DFT results

r2SCAN meta-GGA run on monoclinic Sn2Ga2Mg3 in #12 finished: electrons per atom (filled shells, Ga 4s) = 1.4, band centre from the Fermi level (filled shells, Ga 4s) = -6.05 eV, electrons per atom (filled shells, Ga 4p) = 2.5, band centre from the Fermi level (filled shells, Ga 4p) = -3.17 eV, electrons per atom (filled shells, Sn 5s) = 1.5, band centre from the Fermi level (filled shells, Sn 5s) = -7.40 eV
r2SCAN meta-GGA run on hexagonal GaTi6P2 in #189 finished: electrons per atom (filled shells, Ti 3d) = 3.0, band centre from the Fermi level (filled shells, Ti 3d) = -1.52 eV, electrons per atom (filled shells, Ga 4s) = 1.2, band centre from the Fermi level (filled shells, Ga 4s) = -7.01 eV, electrons per atom (filled shells, Ga 4p) = 2.7, band centre from the Fermi level (filled shells, Ga 4p) = -2.31 eV
r2SCAN+rVV10 run on orthorhombic In2O2F6 in #69 finished: electrons per atom (filled shells, F 2p) = 5.5, band centre from the valence band top (filled shells, F 2p) = -3.80 eV
r2SCAN meta-GGA run on tetragonal ZnRh3La2As4 in #115 finished: electrons per atom (filled shells, La 5d) = 2.2, band centre from the Fermi level (filled shells, La 5d) = -2.85 eV, electrons per atom (filled shells, La 4f) = 0.2, band centre from the Fermi level (filled shells, La 4f) = -1.82 eV, electrons per atom (filled shells, Rh 4d) = 8.3, band centre from the Fermi level (filled shells, Rh 4d) = -2.74 eV
r2SCAN meta-GGA run on tetragonal InZnRh2 in #123 finished: electrons per atom (filled shells, Rh 4d) = 8.6, band centre from the Fermi level (filled shells, Rh 4d) = -2.08 eV, electrons per atom (filled shells, Zn 3d) = 10, band centre from the Fermi level (filled shells, Zn 3d) = -6.85 eV, electrons per atom (filled shells, In 5s) = 1.1, band centre from the Fermi level (filled shells, In 5s) = -6.66 eV
r2SCAN meta-GGA run on orthorhombic GaPd3Ba4 in #25 finished: electrons per atom (filled shells, Ga 4p) = 2.8, band centre from the Fermi level (filled shells, Ga 4p) = -1.53 eV
r2SCAN+rVV10 run on triclinic C16H11Cl4CsO6 in #2 finished: electrons per atom (filled shells, Cs 5p) = 6.0, band centre from the valence band top (filled shells, Cs 5p) = -6.16 eV, electrons per atom (filled shells, H 1s) = 0.6, band centre from the valence band top (filled shells, H 1s) = -6.01 eV, electrons per atom (filled shells, C 2p) = 2.5, band centre from the valence band top (filled shells, C 2p) = -5.34 eV
r2SCAN+U run on Fe2Mn3Ge3O12 garnet finished: electrons per atom (filled shells, Ge 4p) = 1.0, band centre from the valence band top (filled shells, Ge 4p) = -4.71 eV, electrons per atom (filled shells, O 2p) = 5.1, band centre from the valence band top (filled shells, O 2p) = -3.18 eV